Calculated properties

HSE06 run on CsB₂F₇ (C2, #5) finished: calculated minimum direct band gap = 9.93 eV, crystallographic density Dx = 2.41 g/cm³, ΔE vs. competing phases = 4 meV atom⁻¹
r²SCAN run on TmAgSn₂Te₄ (Cmmm, #65) finished: V/N = 30.4 Å3/atom